DFT results

Within TM, tetragonal VPt (space group P4/mmm, #123) is found to have a unit-cell volume (Z = 1) of 27.84 Å³. rhombohedral CsRb2Na3As2 (space group R-3m, #166) was studied in hybrid DFT (HSE06), where its unit cell volume (hexagonal axes, 24 atoms) equals 924.2 Å³. orthorhombic MgCrO3 (space group Pnma, #62) was studied in r2SCAN+U, where its volume of the unit cell (Z = 4) equals 185.4 Å³. rhombohedral Na2Zr8N9 (space group R-3m, #166) was studied in r2SCAN+rVV10, where its unit cell volume (hexagonal axes) equals 751.8 Å³ and its number of formula units Z equals 3. Within DFT-PBEsol, rhombohedral PbSnCl4 (space group R-3m, #166) is found to have a unit cell volume (hexagonal axes, Z = 3) of 484.1 Å³. orthorhombic PbMnO(BO3) (space group Pnma, #62) was studied in r2SCAN+U, where its volume of the conventional unit cell (28 atoms) equals 349.7 Å³. tetragonal PdCuIn4 (space group P4/mmm, #123) was studied in DFT (r2SCAN), where its unit cell volume (Z = 1) equals 127.9 Å³. VMo6Se8 (space group P1) was studied in DFT (r2SCAN), where its unit cell volume equals 314.8 Å³ and its number of formula units Z equals 1. Within DFT (r2SCAN), tetragonal YPt6Al (space group P4/mmm, #123) is found to have a cell volume V (Z = 1) of 127.8 Å³. Within hybrid DFT (HSE06), rhombohedral Li2TlAsI6 (space group R-3, #148) is found to have a cell volume V (hexagonal axes) of 1148 Å³ and a number of formula units Z of 3. Within DFT (r2SCAN), olivine-type CaYGaO4 (space group Pnma) is found to have a cell volume (Z = 4) of 394.0 Å³. Within DFT-PBE, hexagonal Ta6AlSiC4 (space group P-6m2, #187) is found to have a unit cell volume of 158.2 Å³ and a number of atoms in the cell of 12. orthorhombic PbSnTeS (space group Pmmm, #47) was studied in SevenNet-0 (machine-learned potential), where its volume of the conventional unit cell equals 242.8 Å³ and its number of formula units Z equals 2. Within DFT-PBEsol, Ta3Si5Ge (space group C2) is found to have a volume of the conventional unit cell of 261.8 Å³, a number of atoms in the cell of 18 and a volume per atom of 14.54 Å³. cubic ScAgCuIn (space group F-43m, #216) was studied in r2SCAN+D3(BJ), where its cell volume equals 277.1 Å³ and its number of formula units Z equals 4. Within DFT (r2SCAN), Hf2BC (space group Amm2) is found to have a conventional cell volume (8 atoms) of 97.16 Å³.